| formula | space group | functional | result | experimental value |
|---|---|---|---|---|
| CrMnFe14 | Cmmm | DFT-r2SCAN | ΔE_hull 40 meV/atom; cohesive energy 4.46 eV per atom; N(EF) 0.68 per eV per atom; bare Sommerfeld coefficient 25.4 mJ/(mol K²); volumetric mass density 7.75 g/cm3 | - |
| Zr3Zn11 | Immm, orthorhombic | DFT-r2SCAN | ΔE_hull 14 meV/atom; cohesive energy 2.66 eV per atom; N(EF) 0.47 per eV per atom; bare Sommerfeld coefficient 15.7 mJ/(mol K²); volumetric mass density 7.46 g/cm3 | - |
| BaAuSi | P213, cubic | DFT-r2SCAN | ΔE_hull 13 meV/atom; cohesive energy 4.07 eV per atom; N(EF) 0.34 per eV per atom; bare Sommerfeld coefficient 2.40 mJ/(mol K²); volumetric mass density 7.57 g/cm3; heat of formation with spin-orbit effects included -0.719 eV per atom | - |
| La2Fe | C2/m, monoclinic | DFT-r2SCAN | ΔE_hull 176 meV/atom; cohesive energy 4.00 eV per atom; N(EF) 0.95 per eV per atom; bare Sommerfeld coefficient 6.69 mJ/(mol K²); volumetric mass density 6.18 g/cm3 | - |
| Ti2FeCoSb2 | R3m | DFT-r2SCAN | ΔE_hull 33 meV/atom; cohesive energy 4.46 eV per atom; N(EF) 0.43 per eV per atom; bare Sommerfeld coefficient 6.12 mJ/(mol K²); volumetric mass density 7.28 g/cm3; heat of formation with spin-orbit effects included -0.483 eV per atom | - |
| ScCu3 | Pmmn, orthorhombic | DFT-r2SCAN | ΔE_hull 35 meV/atom; cohesive energy 4.12 eV per atom; N(EF) 0.42 per eV per atom; bare Sommerfeld coefficient 3.92 mJ/(mol K²); volumetric mass density 7.05 g/cm3 | - |
| CaZrSb | I4/mmm, tetragonal | r²SCAN+rVV10 | ΔE_hull 72 meV/atom; cohesive energy 4.54 eV per atom; N(EF) 0.77 per eV per atom; bare Sommerfeld coefficient 5.49 mJ/(mol K²); volumetric mass density 5.28 g/cm3; heat of formation with spin-orbit effects included -0.876 eV per atom | - |
| NiPtZn2 | Fm-3m | DFT-r2SCAN | ΔE_hull 31 meV/atom; cohesive energy 3.74 eV per atom; N(EF) 0.38 per eV per atom; bare Sommerfeld coefficient 3.56 mJ/(mol K²); volumetric mass density 12.27 g/cm3; heat of formation with spin-orbit effects included -0.408 eV per atom | - |
| Zr2Rh4Ga3 | C2/m | DFT-r2SCAN | ΔE_hull 81 meV/atom; cohesive energy 5.44 eV per atom; N(EF) 0.31 per eV per atom; bare Sommerfeld coefficient 6.48 mJ/(mol K²); volumetric mass density 9.52 g/cm3 | - |
| PaInBi2 | P4/mmm, tetragonal | r²SCAN+rVV10 | ΔE_hull 23 meV/atom; cohesive energy 3.88 eV per atom; N(EF) 0.50 per eV per atom; bare Sommerfeld coefficient 4.76 mJ/(mol K²); volumetric mass density 11.7 g/cm3; heat of formation with spin-orbit effects included -0.222 eV per atom | - |
| MgAg8 | I4/mmm | DFT-r2SCAN | ΔE_hull 4 meV/atom; cohesive energy 2.79 eV per atom; N(EF) 0.29 per eV per atom; bare Sommerfeld coefficient 6.21 mJ/(mol K²); volumetric mass density 9.43 g/cm3 | - |
| NaTl2NpBr8 | P2/m | r²SCAN+rVV10 | ΔE_hull 101 meV/atom; cohesive energy 3.12 eV per atom; N(EF) 0.50 per eV per atom; bare Sommerfeld coefficient 14.3 mJ/(mol K²); volumetric mass density 5.16 g/cm3; heat of formation with spin-orbit effects included -1.202 eV per atom | - |
| La6As3Te2Se | C2/m | r²SCAN+rVV10 | ΔE_hull 10 meV/atom; cohesive energy 5.49 eV per atom; N(EF) 0.42 per eV per atom; bare Sommerfeld coefficient 11.8 mJ/(mol K²); volumetric mass density 6.29 g/cm3; heat of formation with spin-orbit effects included -1.962 eV per atom | - |
| InPu2F8 | Cm, monoclinic | DFT-r2SCAN | ΔE_hull 95 meV/atom; cohesive energy 5.08 eV per atom; N(EF) 0.79 per eV per atom; bare Sommerfeld coefficient 20.4 mJ/(mol K²); volumetric mass density 7.25 g/cm3; heat of formation with spin-orbit effects included -3.638 eV per atom | - |
| Ba2NiRhIn6 | R-3m, rhombohedral | DFT-r2SCAN | ΔE_hull 70 meV/atom; cohesive energy 3.33 eV per atom; N(EF) 0.24 per eV per atom; bare Sommerfeld coefficient 5.6 mJ/(mol K²); volumetric mass density 6.98 g/cm3 | - |
| La2ScRh4As3 | P-4m2, tetragonal | DFT-r2SCAN | ΔE_hull 76 meV/atom; cohesive energy 5.34 eV per atom; N(EF) 0.60 per eV per atom; bare Sommerfeld coefficient 14.1 mJ/(mol K²); volumetric mass density 8.41 g/cm3 | - |
| LiEuLuSe3 | C2/m, monoclinic | DFT-r2SCAN | ΔE_hull 23 meV/atom; cohesive energy 4.64 eV per atom; N(EF) 0.16 per eV per atom; bare Sommerfeld coefficient 2.34 mJ/(mol K²); volumetric mass density 6.54 g/cm3 | - |
| Ta6Nb2Au | C2/m, monoclinic | DFT-r2SCAN | ΔE_hull 46 meV/atom; cohesive energy 7.14 eV per atom; N(EF) 0.79 per eV per atom; bare Sommerfeld coefficient 16.65 mJ/(mol K²); volumetric mass density 15.16 g/cm3; heat of formation with spin-orbit effects included -0.037 eV per atom | - |
| LiCmCu2P2 | P-3m1, trigonal | DFT-r2SCAN | ΔE_hull 0.0 meV/atom; cohesive energy 4.18 eV per atom; N(EF) 0.05 per eV per atom; bare Sommerfeld coefficient 0.13 ×10⁻⁴ k_B/K per atom; volumetric mass density 8.02 g/cm3; net magnetic moment 7 μB per formula unit | - |
| Ba3Cu2Sb4 | C2/m, monoclinic | r²SCAN+rVV10 | ΔE_hull 38 meV/atom; cohesive energy 3.73 eV per atom; N(EF) 0.009 per eV per atom; bare Sommerfeld coefficient 0.18 mJ/(mol K²); volumetric mass density 6.02 g/cm3; heat of formation with spin-orbit effects included -0.830 eV per atom | - |
| Ag2Au9Al4 | P-3m1, trigonal | DFT-r2SCAN | ΔE_hull 81 meV/atom; cohesive energy 3.59 eV per atom; N(EF) 0.26 per eV per atom; bare Sommerfeld coefficient 9.2 mJ/(mol K²); volumetric mass density 13.11 g/cm3; heat of formation with spin-orbit effects included -0.212 eV per atom | - |
| CaScCu4 | F-43m, cubic | DFT-r2SCAN | ΔE_hull 97 meV/atom; cohesive energy 3.70 eV per atom; N(EF) 0.59 per eV per atom; bare Sommerfeld coefficient 8.28 mJ/(mol K²); volumetric mass density 5.93 g/cm3 | - |
| Ag2Au | I4/mmm, tetragonal | DFT-r2SCAN | ΔE_hull 12 meV/atom; cohesive energy 3.11 eV per atom; N(EF) 0.26 per eV per atom; bare Sommerfeld coefficient 1.83 mJ/(mol K²); volumetric mass density 13.18 g/cm3; heat of formation with spin-orbit effects included -0.053 eV per atom | - |
| Pt2CuZn | Cmmm, orthorhombic | DFT-r2SCAN | ΔE_hull 0.0 meV/atom; cohesive energy 4.60 eV per atom; N(EF) 0.34 per eV per atom; bare Sommerfeld coefficient 3.24 mJ/(mol K²); volumetric mass density 15.64 g/cm3; heat of formation with spin-orbit effects included -0.391 eV per atom | - |
| Au7Zn5 | C2/m, monoclinic | DFT-r2SCAN | ΔE_hull 32 meV/atom; cohesive energy 2.78 eV per atom; N(EF) 0.25 per eV per atom; bare Sommerfeld coefficient 7.1 mJ/(mol K²); volumetric mass density 14.55 g/cm3; heat of formation with spin-orbit effects included -0.181 eV per atom | - |
| Ca2SnBi2 | P63/mmc, hexagonal | r²SCAN+rVV10 | ΔE_hull 104 meV/atom; cohesive energy 3.24 eV per atom; N(EF) 0.19 per eV per atom; bare Sommerfeld coefficient 2.25 mJ/(mol K²); volumetric mass density 6.40 g/cm3; heat of formation with spin-orbit effects included -0.635 eV per atom | - |
| AgZnGa | I4mm, tetragonal | DFT-r2SCAN | ΔE_hull 75 meV/atom; cohesive energy 2.35 eV per atom; N(EF) 0.22 per eV per atom; bare Sommerfeld coefficient 1.59 mJ/(mol K²); volumetric mass density 8.23 g/cm3 | - |
| La4Ir2Cu | C2/m, monoclinic | DFT-r2SCAN | ΔE_hull 25 meV/atom; cohesive energy 5.42 eV per atom; N(EF) 0.76 per eV per atom; bare Sommerfeld coefficient 12.60 mJ/(mol K²); volumetric mass density 8.21 g/cm3; heat of formation with spin-orbit effects included -0.560 eV per atom | - |
| Mg8AuAl2 | Immm, orthorhombic | DFT-r2SCAN | ΔE_hull 45 meV/atom; cohesive energy 2.33 eV per atom; N(EF) 0.33 per eV per atom; bare Sommerfeld coefficient 8.5 mJ/(mol K²); volumetric mass density 3.27 g/cm3; heat of formation with spin-orbit effects included -0.127 eV per atom | - |
| HfTi4Sn | P6/mmm, hexagonal | DFT-r2SCAN | ΔE_hull 55 meV/atom; cohesive energy 4.90 eV per atom; N(EF) 0.34 per eV per atom; bare Sommerfeld coefficient 4.86 mJ/(mol K²); volumetric mass density 7.28 g/cm3; heat of formation with spin-orbit effects included -0.179 eV per atom | - |
| Zr3Ru4Zn | R-3m, rhombohedral | DFT-r2SCAN | ΔE_hull 2 meV/atom; cohesive energy 6.04 eV per atom; N(EF) 0.38 per eV per atom; bare Sommerfeld coefficient 7.12 mJ/(mol K²); volumetric mass density 9.48 g/cm3 | - |
| WAl5 | P6322 | DFT-r2SCAN | ΔE_hull 0.0 meV/atom; cohesive energy 4.50 eV per atom; N(EF) 0.15 per eV per atom; bare Sommerfeld coefficient 2.16 mJ/(mol K²); volumetric mass density 5.84 g/cm3; heat of formation with spin-orbit effects included -0.169 eV per atom | WAl5 (P63): density 5.742 g/cm³ (X-ray) |